With r2SCAN+rVV10, we obtain for C24H18CuN2O8 [P-1, #2] a shear elastic modulus of 7.5 GPa, a Young's modulus of 19.9 GPa, a Poisson coefficient of 0.32, a mass density of 1.61 g cm⁻³, an incompressibility K of 11.9 GPa and an A^U of 22.

Calculations on p-type conduction in CuGa3As2Se2 [P-4m2, #115] with HSE06 + SOC yield a maximum PF/τ at 300 K of 7.8 ×10¹⁰ W/(m K² s), a maximum PF/τ at 600 K of 22 ×10¹⁰ W/(m K² s) and a maximum PF/τ at 900 K of 41 ×10¹⁰ W/(m K² s).

Calculations on Zn3TeO6 [C2] with r2SCAN yield a formation enthalpy of -1.4 eV atom⁻¹.

Calculations on Mg2RhIr2Zn5 [P4/mbm, #127] with r2SCAN yield a reflectance at 450 nm of 43 %, a reflectance at 550 nm of 45 %, a reflectance at 633 nm of 45 % and a reflectance at 650 nm of 46 %.

With r2SCAN+rVV10, we obtain for Ag2InGaTe4 [I-42m, #121] (at 300 K) a phononic part of the thermal conductivity of 1.5 W/m·K, a κ_L (isotopically pure) of 1.5 W/m·K, a polycrystalline lattice thermal conductivity (100 nm grain size) of 1.1 W/m·K, a phononic thermal diffusivity of 1.2 mm²/s, an isochoric heat capacity Cv of 1.27 MJ/(m³ K) and a specific-heat-weighted anharmonic phonon linewidth in percent of frequency of 4.5.

With r2SCANh, we obtain for ZnAlON [Pmc2_1, #26] a net magnetization of 0.0 μB/atom.

With r2SCAN+rVV10, we obtain for C20H26N10O14 [P-1, #2] a mean atomic volume of 9 Å³ per atom.

Calculations on CaSc3O2N2 [R-3m, #166] with r2SCAN yield a mass density of 4.15 g cm⁻³, an energy above the convex hull of competing phases of 18 meV/atom, a cohesion energy of 6.42 eV atom⁻¹ and a density of states at the Fermi energy of 0.14 per eV per atom.

With PBEsol+DMFT, we obtain for FeCo5(110) surface [P4/mmm, #123] (6.9 Å film) a max. long-lived d moment (PM state) of 2.598 μ_B and a largest instantaneous d-electron local moment of 2.803 μ_B.

Calculations on SnPt3S4Se4 [P3m1, #156] with GFN1-xTB (tight binding) yield a lowest optical phonon frequency at Γ (imaginary shown as negative) of -150.5 1/cm.

Calculations on C16H16BrF3O2 [P2_1, #4] with r2SCAN+rVV10 yield a density of states effective mass for electrons of 17 m_e, a N_C (300 K) of 1.7e+21 per cm³, a splitting between the lowest and second-lowest conduction bands of 0.00 eV, a hole effective mass m_p* of 16 m_e, a m*_DOS,h of 7.9 m_e and an effective density of states at the valence band edge at 300 K of 5.5e+20 per cm³.

With vdW-DF-cx, we obtain for ScRhNiIn [F-43m, #216] an electronic density of states near the Fermi level (within about 0.2 eV) of 0.757 states/eV per atom and an average electron speed at the Fermi level of 4.100 10⁵ m/s.

With PET-OMat-S (machine-learned potential), we obtain for Sc3Ir3Co3AlIn2 [Imm2] a polycrystalline transverse sound velocity of 2.608 km s⁻¹ and a θ_D^el of 347.8 K.

With r2SCAN, we obtain for a neutral Zn vacancy in PtZnGe [F-43m, #216] (Zn-rich) an E_f of 1.0 eV.

With r2SCAN+rVV10 and r2SCAN, we obtain for MgBe2Te3 [Cc, #9] (remark: signs depend on the cell's orientation) a piezoelectric charge constant (d31) of -0.3 pC/N, a piezoelectric charge constant (d32) of -0.5 pC/N, a piezoelectric charge constant (d33) of 0.3 pC/N and a piezoelectric charge constant (d35) of -1.0 pC/N.

Calculations on p-type conduction in Lu2MoO6 [C2/c, #15] with HSE06 + SOC yield an absolute Seebeck coefficient S(T = 900 K) at doping level N = 1e+18 cm⁻³ of 707 μV K⁻¹, an absolute Seebeck coefficient S(T = 900 K) at doping level N = 1e+19 cm⁻³ of 508 μV K⁻¹, an absolute Seebeck coefficient S(T = 900 K) at doping level N = 1e+20 cm⁻³ of 309 μV K⁻¹ and an absolute Seebeck coefficient S(T = 900 K) at doping level N = 1e+21 cm⁻³ of 105 μV K⁻¹.

With r2SCAN, we obtain for amorphous Nb51Ti49 oxide (remark: a learned potential made the glass) a static dielectric constant ε_0 of 28.628.

Calculations on InScO3 [Imma, #74] (on the lattice of YScO3) with MACE-MPA-0 (machine-learned potential) yield a lowest optical phonon frequency at Γ (imaginary shown as negative) of 43.71 1/cm.

With r2SCAN+SOC, we obtain for HfTa3Si2(110) surface [Fmm2, #42] (4.4 Å film) (remark: doubtful: it includes the strain energy of another functional's geometry) a surface energy γ of 2.4 J m-2.

With PBEsol+DMFT, we obtain for CrMn5 [Amm2, #38] a calculated band gap of 0.0 eV.

Calculations on C14H28Li4O20 [P-1, #2] with r2SCAN+rVV10 yield an energy above the convex hull of 72 meV/atom, a cohesion energy of 4.57 eV atom⁻¹ and a mass density of 1.58 g cm⁻³.

Calculations on YRuCu [Imma, #74] (+1% biaxial strain in the (001) plane) with PBEsol yield a lowest optical phonon frequency at Γ (imaginary shown as negative) of 116.7 1/cm.

Calculations on monoclinic Pd5B2(11-1) on a tetragonal BaTiO3(100) substrate with r2SCAN+rVV10 yield a shortest distance across the interface of 2.17 Å and an interface dipole of 0.22 eV.

Calculations on Na3Ni3AsO8 [P-1, #2] with r2SCAN+U yield a mean atomic volume of 11 Å³ per atom.